Calculations on LiPtGa (P63/mmc) with PET-OMat-S (machine-learned potential) yield a conventional cell volume (Z = 2) of 89.74 Å³.

Calculations on Ca1 Pt2 Ti1 Zr1 (I-4m2, no. 119) with PET-OMAD-S (machine-learned potential) yield a conventional cell volume of 212.3 Å³ and a number of formula units Z of 2.

With r2SCAN+rVV10, we obtain for La4Si2PO8Cl (Pnma) a conventional cell volume of 1025 Å³ and a number of formula units Z of 4.

With r2SCAN+U+rVV10, we obtain for Tl2Cu7Sn2O12 (C2/m) a conventional cell volume (Z = 2) of 646.3 Å³.

With r2SCAN+rVV10, we obtain for hexagonal zinc monoselenide a conventional cell volume of 90.04 Å³ and a number of formula units Z of 2.

Calculations on Cd1 Cr2 Hg1 O8 (C2/m, no. 12) with r2SCAN+rVV10 yield a conventional cell volume (24 atoms) of 342.7 Å³ and a volume per atom of 14.28 Å³.

Calculations on Mn2 Pb2 S3 Te1 (Pm, no. 6) with r2SCAN+rVV10 (remark: not the ground state) yield a conventional cell volume (8 atoms) of 225.0 Å³.

With r²SCAN, we obtain for Nb1 Pt2 Rh2 V1 Zn2 (C222, no. 21) a conventional cell volume of 230.3 Å³ and a number of atoms in the cell of 16.